ScAl2CON (R-3m) was studied in r2SCAN, where its highest phonon frequency equals 837 cm-1, its highest longitudinal phonon frequency at gamma equals 833 cm-1, its mean phonon frequency equals 455 cm-1, its Debye temperature of the mean phonon frequency equals 873 K, its widest phonon gap equals 0 cm-1 and its zero point energy equals 84.6 meV/atom.
BaLa₂CoS₅ (I4/mcm) was studied in r2SCAN, where its highest phonon frequency equals 392 cm-1, its highest longitudinal phonon frequency at gamma equals 389 cm-1, its mean phonon frequency equals 168 cm-1, its Debye temperature of the mean phonon frequency equals 323 K, its widest phonon gap equals 67 cm-1 and its zero point energy equals 31.3 meV/atom.
BaZnF6 (R-3m) was studied in r2SCAN (remark: has imaginary modes; may be too low, without LO-TO splitting), where its highest phonon frequency equals 528 cm-1.
BaNi3FeO8 (C2/m) was studied in r2SCAN+U, where its highest phonon frequency equals 655 cm-1, its highest longitudinal phonon frequency at gamma equals 650 cm-1, its mean phonon frequency equals 397 cm-1, its Debye temperature of the mean phonon frequency equals 762 K, its widest phonon gap equals 0 cm-1 and its zero point energy equals 73.9 meV/atom.
Ba₆ZnRu₂O₁₂ (C2/m) was studied in r2SCAN, where its highest phonon frequency equals 699 cm-1, its mean phonon frequency equals 269 cm-1, its Debye temperature of the mean phonon frequency equals 517 K, its widest phonon gap equals 19 cm-1, its zero point energy equals 50.1 meV/atom and its isochoric specific heat at 298 K equals 0.345 J/(g K).
monoclinic FeNbO4 (P2/c) was studied in r2SCAN+U, where its highest phonon frequency equals 822 cm-1, its mean phonon frequency equals 376 cm-1, its Debye temperature of the mean phonon frequency equals 721 K, its widest phonon gap equals 0 cm-1, its zero point energy equals 69.9 meV/atom and its isochoric specific heat at 298 K equals 0.529 J/(g K).
SrNbF₇ (P2₁/m) was studied in r2SCAN, where its highest phonon frequency equals 686 cm-1, its highest longitudinal phonon frequency at gamma equals 686 cm-1, its mean phonon frequency equals 291 cm-1, its Debye temperature of the mean phonon frequency equals 558 K, its widest phonon gap equals 31 cm-1 and its zero point energy equals 54.1 meV/atom.
LaCu2O4 (I41/a) was studied in r2SCAN, where its highest phonon frequency equals 625 cm-1, its highest longitudinal phonon frequency at gamma equals 621 cm-1, its mean phonon frequency equals 325 cm-1, its Debye temperature of the mean phonon frequency equals 624 K, its widest phonon gap equals 0 cm-1 and its zero point energy equals 60.5 meV/atom.
B₈O (Cm) was studied in r2SCAN, where its highest phonon frequency equals 1176 cm-1, its mean phonon frequency equals 740 cm-1, its Debye temperature of the mean phonon frequency equals 1420 K, its widest phonon gap equals 73 cm-1, its zero point energy equals 137.6 meV/atom and its isochoric specific heat at 298 K equals 0.904 J/(g K).
Within r2SCAN+rVV10, KLaSiSe₄ (P2₁) is found to have a highest phonon frequency of 475 cm-1, a highest longitudinal phonon frequency at gamma of 473 cm-1, a mean phonon frequency of 158 cm-1, a Debye temperature of the mean phonon frequency of 303 K, a widest phonon gap of 174 cm-1 and a zero point energy of 29.3 meV/atom.
Within r2SCAN+rVV10, AgBiP₂S₆ (P-1) is found to have a highest phonon frequency of 604 cm-1, a highest longitudinal phonon frequency at gamma of 604 cm-1, a mean phonon frequency of 239 cm-1, a Debye temperature of the mean phonon frequency of 458 K, a widest phonon gap of 80 cm-1 and a zero point energy of 44.4 meV/atom.
CuZn₃O(PO₄)₂ (C2/m) was studied in r2SCAN, where its highest phonon frequency equals 1207 cm-1 and its highest longitudinal phonon frequency at gamma equals 1205 cm-1.
Within r2SCAN, Bi₃InMo₂O₁₂ (C2/c) is found to have a highest phonon frequency of 914 cm-1, a highest longitudinal phonon frequency at gamma of 914 cm-1, a mean phonon frequency of 329 cm-1, a Debye temperature of the mean phonon frequency of 630 K, a widest phonon gap of 79 cm-1 and a zero point energy of 61.1 meV/atom.
Within r2SCAN, BeP₂O₆ (beryllium polyphosphate) (P2₁/c) is found to have a highest phonon frequency of 1402 cm-1, a highest longitudinal phonon frequency at gamma of 1402 cm-1, a mean phonon frequency of 588 cm-1, a Debye temperature of the mean phonon frequency of 1127 K, a widest phonon gap of 65 cm-1 and a zero point energy of 109.3 meV/atom.
Within r2SCAN, SrLaZnRuO₆ (Pc) is found to have a highest phonon frequency of 712 cm-1, a mean phonon frequency of 304 cm-1, a Debye temperature of the mean phonon frequency of 583 K, a widest phonon gap of 56 cm-1, a zero point energy of 56.5 meV/atom and an isochoric specific heat at 298 K of 0.416 J/(g K).
Within r2SCAN, LaTiAsO₂ (Cmcm) (remark: may be too low, without LO-TO splitting) is found to have a highest phonon frequency of 657 cm-1.